r²SCAN+U gives MoScO2 in C2/c a Pugh's ratio B/G of 2.20, a longitudinal sound velocity vL of 6.65 km/s, a sound velocity vT (shear mode) of 3.54 km/s, a vm of 3.95 km/s, a T_Debye of 489 K and a glass limit of κ_lat of 1.3 W m-1 K-1.

r²SCAN predicts that SnAlGa2 in R-3m (remark: metallic, and in good metals electrons carry most of the heat) has a Pugh's ratio B/G of 2.45, a longitudinal sound velocity vL of 3.89 km/s, a sound velocity vT (shear mode) of 2.00 km/s, a vm of 2.24 km/s, a T_Debye of 245 K and a glass limit of κ_lat of 0.59 W m-1 K-1.

r²SCAN predicts that Pd2BaGe in Pmmn (remark: metallic, and in good metals electrons carry most of the heat) has a Pugh's ratio B/G of 3.38, a longitudinal sound velocity vL of 3.36 km/s, a sound velocity vT (shear mode) of 1.55 km/s, a vm of 1.75 km/s, a T_Debye of 181 K and a glass limit of κ_lat of 0.44 W m-1 K-1.

r²SCAN predicts that ZnLa2 in P4/mmm (remark: metallic, and in good metals electrons carry most of the heat) has a Pugh's ratio B/G of 1.58, a longitudinal sound velocity vL of 3.27 km/s, a sound velocity vT (shear mode) of 1.92 km/s, a vm of 2.13 km/s, a T_Debye of 203 K and a glass limit of κ_lat of 0.41 W m-1 K-1.

r²SCAN predicts that AlPtTa2 in Immm (remark: metallic, and in good metals electrons carry most of the heat) has a Pugh's ratio B/G of 2.37, a longitudinal sound velocity vL of 4.61 km/s, a sound velocity vT (shear mode) of 2.39 km/s, a vm of 2.68 km/s, a T_Debye of 316 K and a glass limit of κ_lat of 0.82 W m-1 K-1.

r²SCAN gives Mo3VNb in Cmcm (remark: metallic, and in good metals electrons carry most of the heat) a Pugh's ratio B/G of 2.69, a longitudinal sound velocity vL of 6.21 km/s, a sound velocity vT (shear mode) of 3.09 km/s, a vm of 3.47 km/s, a T_Debye of 414 K and a glass limit of κ_lat of 1.1 W m-1 K-1.

r²SCAN predicts that ZnScGe2 in I4/mmm (remark: metallic, and in good metals electrons carry most of the heat) has a Pugh's ratio B/G of 1.85, a longitudinal sound velocity vL of 4.93 km/s, a sound velocity vT (shear mode) of 2.77 km/s, a vm of 3.08 km/s, a T_Debye of 355 K and a glass limit of κ_lat of 0.87 W m-1 K-1.

r²SCAN+rVV10 predicts that C5H7N3O2 in P-1 has a Pugh's ratio B/G of 2.04, a longitudinal sound velocity vL of 4.19 km/s, a sound velocity vT (shear mode) of 2.28 km/s, a vm of 2.55 km/s, a T_Debye of 369 K and a glass limit of κ_lat of 1.2 W m-1 K-1.

r²SCAN gives Al2Au2Y in P4/nmm (remark: metallic, and in good metals electrons carry most of the heat) a Pugh's ratio B/G of 2.81, a longitudinal sound velocity vL of 4.26 km/s, a sound velocity vT (shear mode) of 2.09 km/s, a vm of 2.35 km/s, a T_Debye of 260 K and a glass limit of κ_lat of 0.65 W m-1 K-1.

r²SCAN predicts that CuPt-type AgPt (remark: metallic, and in good metals electrons carry most of the heat) has a Pugh's ratio B/G of 3.10, a longitudinal sound velocity vL of 4.07 km/s, a sound velocity vT (shear mode) of 1.93 km/s, a vm of 2.17 km/s, a T_Debye of 257 K and a glass limit of κ_lat of 0.69 W m-1 K-1.

r²SCAN gives VNb4Ta4 in I4/mmm (remark: metallic, and in good metals electrons carry most of the heat) a Pugh's ratio B/G of 3.56, a longitudinal sound velocity vL of 4.53 km/s, a sound velocity vT (shear mode) of 2.05 km/s, a vm of 2.31 km/s, a T_Debye of 264 K and a glass limit of κ_lat of 0.71 W m-1 K-1.

r²SCAN gives AgZnAl6 in Amm2 (remark: metallic, and in good metals electrons carry most of the heat) a Pugh's ratio B/G of 2.97, a longitudinal sound velocity vL of 5.56 km/s, a sound velocity vT (shear mode) of 2.68 km/s, a vm of 3.02 km/s, a T_Debye of 356 K and a glass limit of κ_lat of 0.96 W m-1 K-1.

r²SCAN predicts that Bi2ZnTi5 in I4/mcm (remark: metallic, and in good metals electrons carry most of the heat) has a Pugh's ratio B/G of 1.68, a longitudinal sound velocity vL of 4.76 km/s, a sound velocity vT (shear mode) of 2.74 km/s, a vm of 3.04 km/s, a T_Debye of 342 K and a glass limit of κ_lat of 0.81 W m-1 K-1.

r²SCAN predicts that Pt2NiCo in P4/mmm (remark: metallic, and in good metals electrons carry most of the heat) has a Pugh's ratio B/G of 2.10, a longitudinal sound velocity vL of 4.83 km/s, a sound velocity vT (shear mode) of 2.61 km/s, a vm of 2.91 km/s, a T_Debye of 366 K and a glass limit of κ_lat of 1.0 W m-1 K-1.

r²SCAN+rVV10 gives C14H13NO2 in P-1 a Pugh's ratio B/G of 2.54, a longitudinal sound velocity vL of 3.53 km/s, a sound velocity vT (shear mode) of 1.79 km/s, a vm of 2.01 km/s, a T_Debye of 285 K and a glass limit of κ_lat of 0.90 W m-1 K-1.

r²SCAN gives CuSc2Si in P21/m (remark: metallic, and in good metals electrons carry most of the heat) a Pugh's ratio B/G of 1.72, a longitudinal sound velocity vL of 6.40 km/s, a sound velocity vT (shear mode) of 3.66 km/s, a vm of 4.07 km/s, a T_Debye of 461 K and a glass limit of κ_lat of 1.1 W m-1 K-1.

r²SCAN+rVV10 predicts that CuVO7Se2 in P21/c has a Pugh's ratio B/G of 1.61, a longitudinal sound velocity vL of 4.12 km/s, a sound velocity vT (shear mode) of 2.41 km/s, a vm of 2.67 km/s, a T_Debye of 338 K and a glass limit of κ_lat of 0.90 W m-1 K-1.

r²SCAN gives Pb3Zr5Sb in P63/mcm (remark: metallic, and in good metals electrons carry most of the heat) a Pugh's ratio B/G of 1.67, a longitudinal sound velocity vL of 4.44 km/s, a sound velocity vT (shear mode) of 2.56 km/s, a vm of 2.84 km/s, a T_Debye of 297 K and a glass limit of κ_lat of 0.65 W m-1 K-1.

r²SCAN gives Y2O5C in Cmcm a Pugh's ratio B/G of 2.43, a longitudinal sound velocity vL of 6.82 km/s, a sound velocity vT (shear mode) of 3.52 km/s, a vm of 3.94 km/s, a T_Debye of 510 K and a glass limit of κ_lat of 1.5 W m-1 K-1.

r²SCAN+rVV10 predicts that Hf2PS2 in R-3m (remark: metallic, and in good metals electrons carry most of the heat) has a Pugh's ratio B/G of 1.58, a longitudinal sound velocity vL of 3.66 km/s, a sound velocity vT (shear mode) of 2.14 km/s, a vm of 2.37 km/s, a T_Debye of 259 K and a glass limit of κ_lat of 0.59 W m-1 K-1.

r²SCAN gives AlGaZnO4 in Imma a Pugh's ratio B/G of 2.09, a longitudinal sound velocity vL of 7.85 km/s, a sound velocity vT (shear mode) of 4.25 km/s, a vm of 4.74 km/s, a T_Debye of 658 K and a glass limit of κ_lat of 2.0 W m-1 K-1.

r²SCAN predicts that Ca2Pt3ZnAl4 in P-4m2 (remark: metallic, and in good metals electrons carry most of the heat) has a Pugh's ratio B/G of 3.84, a longitudinal sound velocity vL of 4.29 km/s, a sound velocity vT (shear mode) of 1.89 km/s, a vm of 2.13 km/s, a T_Debye of 239 K and a glass limit of κ_lat of 0.64 W m-1 K-1.

r²SCAN+rVV10 gives ordered ZnTe0.8Se0.2 in P3m1 a Pugh's ratio B/G of 2.16, a longitudinal sound velocity vL of 3.95 km/s, a sound velocity vT (shear mode) of 2.11 km/s, a vm of 2.36 km/s, a T_Debye of 234 K and a glass limit of κ_lat of 0.51 W m-1 K-1.

r²SCAN predicts that AgLaPF in P4/nmm has a Pugh's ratio B/G of 1.94, a longitudinal sound velocity vL of 4.99 km/s, a sound velocity vT (shear mode) of 2.76 km/s, a vm of 3.07 km/s, a T_Debye of 347 K and a glass limit of κ_lat of 0.84 W m-1 K-1.

r²SCAN+rVV10 predicts that C10H8Br2N2Pb in C2/c has a Pugh's ratio B/G of 3.88, a longitudinal sound velocity vL of 2.38 km/s, a sound velocity vT (shear mode) of 1.04 km/s, a vm of 1.17 km/s, a T_Debye of 148 K and a glass limit of κ_lat of 0.44 W m-1 K-1.

r²SCAN predicts that CuPd2Sc4 in R-3m (remark: metallic, and in good metals electrons carry most of the heat) has a Pugh's ratio B/G of 3.30, a longitudinal sound velocity vL of 4.81 km/s, a sound velocity vT (shear mode) of 2.24 km/s, a vm of 2.52 km/s, a T_Debye of 279 K and a glass limit of κ_lat of 0.71 W m-1 K-1.

r²SCAN predicts that PtRhMoTa in Pmmm (remark: metallic, and in good metals electrons carry most of the heat) has a Pugh's ratio B/G of 1.92, a longitudinal sound velocity vL of 5.50 km/s, a sound velocity vT (shear mode) of 3.05 km/s, a vm of 3.40 km/s, a T_Debye of 408 K and a glass limit of κ_lat of 1.0 W m-1 K-1.

r²SCAN gives Fe2Dy2Si2C in C2/m (remark: metallic, and in good metals electrons carry most of the heat) a Pugh's ratio B/G of 1.39, a longitudinal sound velocity vL of 5.30 km/s, a sound velocity vT (shear mode) of 3.21 km/s, a vm of 3.55 km/s, a T_Debye of 423 K and a glass limit of κ_lat of 1.0 W m-1 K-1.

r²SCAN+rVV10 gives Ba8Pd3Ag in R-3m (remark: metallic, and in good metals electrons carry most of the heat) a Pugh's ratio B/G of 2.18, a longitudinal sound velocity vL of 2.15 km/s, a sound velocity vT (shear mode) of 1.15 km/s, a vm of 1.28 km/s, a T_Debye of 107 K and a glass limit of κ_lat of 0.19 W m-1 K-1.

r²SCAN gives AlFe4Hf in F-43m (remark: metallic, and in good metals electrons carry most of the heat) a Pugh's ratio B/G of 1.70, a longitudinal sound velocity vL of 5.22 km/s, a sound velocity vT (shear mode) of 3.00 km/s, a vm of 3.33 km/s, a T_Debye of 418 K and a glass limit of κ_lat of 1.1 W m-1 K-1.

r²SCAN predicts that Rh2EuSi2 in I4/mmm (remark: metallic, and in good metals electrons carry most of the heat) has a Pugh's ratio B/G of 1.42, a longitudinal sound velocity vL of 5.44 km/s, a sound velocity vT (shear mode) of 3.28 km/s, a vm of 3.62 km/s, a T_Debye of 419 K and a glass limit of κ_lat of 1.0 W m-1 K-1.

r²SCAN predicts that CrN2 in P-6m2 has a Pugh's ratio B/G of 1.37, a longitudinal sound velocity vL of 11.0 km/s, a sound velocity vT (shear mode) of 6.67 km/s, a vm of 7.36 km/s, a T_Debye of 1107 K and a glass limit of κ_lat of 3.4 W m-1 K-1.